NiAuAs₄ (nickel gold arsenide) [#14] by HSE06 -> calculated Eg 0.00 eV
Sc₅GeTe₄ [#12] by r2SCAN+rVV10 -> ratio of the second-largest to the largest principal plasma energy 0.87, total solar absorptance of a smooth, flat surface 60 %, T_vis (daylight, 200 nm thick film) 0.00 %, Q_LSP (−ε′/ε″) at 555 nm 0.00, reflectance (555 nm) 34 %, reflectance difference between polarizations at 555 nm 5 points
Fe₄Co₃ intermetallic [#166] by r2SCAN -> 400–700 nm absorption cross section per volume of a sphere in water in the small-particle limit 15 μm²/μm³, 700–1350 nm absorption cross section per volume of a sphere in water in the small-particle limit 5.0 μm²/μm³
EuB2O4 [Pbcn], at 300 K by r2SCAN -> median speed of the phonons responsible for heat conduction along the easiest heat-flow direction 4.6 km s⁻¹, median τ of heat-carrying phonons along the κ_max direction 1.1 ps
cubic TiW(100) [bcc (100)] deposited on tetragonal MgF₂(110), coincidence cell 4 by r2SCAN+rVV10 -> smallest cross-interface atomic separation 2.03 angstrom, interface dipole potential step ΔV 0.0104 eV
V₃Co intermetallic [#223], -3% uniaxial strain along [001] by LDA -> electronic DOS in a window of about ±0.2 eV centered on the Fermi energy 0.826 states/eV per atom
MgTiWO₆ (magnesium titanium tungsten oxide) [#163] by r2SCAN+SOC -> r²SCAN bandgap including SOC 3.29 eV
Rb₂Mg₃HgF₁₂ (rubidium magnesium mercury fluoride) [#166] by r2SCAN -> shortest Mg–F bond length 1.93 angstrom, shortest Hg–F bond length 2.09 angstrom, shortest Rb–F bond length 3.01 angstrom
CsTl₂SrCl₅ (cesium thallium strontium chloride) [#71] by r2SCAN+rVV10 -> shortest Sr–Cl bond length 2.73 angstrom, shortest Tl–Cl bond length 3.02 angstrom, shortest Cs–Cl bond length 3.80 angstrom
BaSr2CaAg [P4/mmm] by r2SCAN -> real dielectric function ε1(633 nm) -4.7, optical dielectric constant (imaginary part, 633 nm) 6.6
CsPb₃O₆ (cesium lead oxide) [#63], (001) surface by r2SCAN -> γ_surf 0.21 J m⁻²
monoclinic BiO₂(100)/cubic GaP(110) junction by r2SCAN+rVV10 with HSE06 band edges -> valence band offset of BiO₂ with respect to GaP -1.09 eV, conduction band offset of BiO₂ with respect to GaP -0.99 eV
LiSr₃IrO₆ (lithium strontium iridium oxide) [#15] by r2SCAN -> first moment of the normalized lithium partial phonon density of states 276 cm-1, first moment of the normalized strontium partial phonon density of states 147 cm-1, first moment of the normalized iridium partial phonon density of states 195 cm-1, first moment of the normalized oxygen partial phonon density of states 388 cm-1
Dy5Ga3 [I4/mcm] by r2SCAN -> shear modulus of elasticity 36.1 GPa, Young modulus 90.6 GPa, ν 0.26, D_calc 8.35 g/cc, bulk modulus under hydrostatic loading 61.2 GPa, universal elastic anisotropy index 0.59
YbMnF₆ (ytterbium manganese fluoride) [#2] by r2SCAN+U -> electron DOS mass mde 16 m_0, effective density of states at the conduction band edge at 300 K 1.6e+21 per cm³, E(next same-spin CB) − E(lowest CB) 0.63 eV, ΔE from CBM to opposite-spin CBM 2.93 eV, hole mass 2.8 m_0, effective hole mass for density of states calculations 2.0 m_0
Cs₅RbIn₂Bi₂As₂ [#8] by r2SCAN+rVV10 -> net magnetization 0.00 μ_B/atom
K₃Er₃NpS₈ (potassium erbium neptunium sulfide) [#166] by HSE06 (remark: 4f levels left out) -> calculated Eg 2.98 eV
NiAu₂GaO₆ (nickel gold gallium oxide) [#15] by r2SCAN+U -> mean Bader charge on nickel atoms 1.47 e, mean Bader charge on gold atoms 1.22 e, mean Bader charge on gallium atoms 1.99 e, mean Bader charge on oxygen atoms -0.98 e
SrSnO3/CaZrO3 on PrScO3(001) by a dielectric-dependent hybrid+SOC (remark: this method failed a lab check: barrier for electrons) -> conduction band offset of CaZrO₃ with respect to SrSnO₃ 1.988 eV
Mg5Se4S [Immm] by G0W0@r2SCAN (with r2SCAN's spin-orbit coupling added) -> calculated minimum direct band gap (G0W0+SOC) 3.63 eV, calculated direct QP gap minus fundamental QP gap (G_0W_0, SOC included) 0.06 eV
Ba₂LaBiO₆ (barium lanthanum bismuth oxide) [#12], N_O defect, site 8j at 0.04 0.26 0.31 by DD-RSH-CAM -> (3+/2+) thermodynamic transition level above the valence band edge 0.53 eV, (3+/2+) thermodynamic transition level below the conduction band edge 4.10 eV, (0/-) thermodynamic transition level above the valence band edge 2.87 eV, (0/-) thermodynamic transition level below the conduction band edge 1.76 eV
Ca2CoNi3 [C2/m], on the lattice of Ca2CoPt3 by r2SCAN -> vL (polycrystal) 3.658 km s⁻¹, polycrystalline transverse sound velocity 1.838 km s⁻¹, ΘD (elastic) 234.1 K
ScPd₂Sb (scandium palladium antimonide) [#59] by r2SCAN -> Sc 3d orbital occupancy per atom 1.8, band center ε_3d − EF of occupied Sc states -2.87 eV, Pd 4d orbital occupancy per atom 9.4, band center ε_4d − EF of occupied Pd states -3.55 eV, Sb 5s orbital occupancy per atom 1.5, band center ε_5s − EF of occupied Sb states -10.52 eV
NaLiMgSnSe₄ [#4] by the study of doping limits (r2SCAN+rVV10, against HSE06's band edges) -> depth of the n-type pinning level below the bottom of the conduction band 1.08 eV
wolframite-type InVO4 [P2/c], Mo on V's site by r2SCAN with HSE06 band edges (remark: further charges may be stable) -> no-phonon line energy for hole trapping by the defect in charge state 0 2.71 eV, lattice reorganization energy λ (h⁺ capture, initial q = 0) 0.44 eV, mean phonon energy ħω for hole capture at q = 0 80 meV, lower-bound estimate of the Huang–Rhys parameter S for hole trapping in charge state 0 5.6, classical energy barrier for hole capture by multiphonon emission at charge 0 2.89 eV, PL band maximum ħω_max for radiative capture of a VBM hole in charge state 0 2.26 eV
Cd₂MnS₃ (cadmium manganese sulfide) [#186], +3% biaxial strain in the (11-20) plane by WC (remark: not the ground state) -> largest local spin magnetic moment μ_spin 4.565 μB
hexagonal Pd₂Ge by r2SCAN -> rms vibrational amplitude of palladium in the c direction at 298 K 0.096 angstrom, u_rms of Pd perpendicular to c at 298 K 0.099 angstrom, rms vibrational amplitude of germanium in the c direction at 298 K 0.107 angstrom, u_rms of Ge perpendicular to c at 298 K 0.083 angstrom
PdAg₅ intermetallic [#65], +2.4% biaxial strain in the (100) plane, other dimensions held by PBEsol -> frequency of the lowest Γ-point optical mode (negative values denote imaginary frequencies) 88.70 cm-1
PtNiCu2Al6 [Cm], (010) surface, 4.1 Å film by PBEsol -> γ_surf 1.51 J m⁻²
anti-ThCr2Si2-type Gd₂BiO₂(103) deposited on cubic ZnS(110), coincidence cell 2 by r2SCAN+rVV10 -> smallest cross-interface atomic separation 2.02 angstrom, interface dipole potential step ΔV -0.794 eV
tetragonal rutile tin dioxide, Ta_Sn–V_Sn by r2SCAN (remark: Ta_Sn–v_Sn can rearrange into a lower defect) -> metastable (-/2-) thermodynamic transition level above the valence band edge 0.85 eV
orthorhombic perovskite BaTiO₃(100) deposited on InSe(0001) [P6̄m2] by r2SCAN+rVV10 -> work per unit area to separate the interface into two free surfaces 0.34 J m⁻², smallest cross-interface atomic separation 2.99 angstrom, interface dipole potential step ΔV 0.13 eV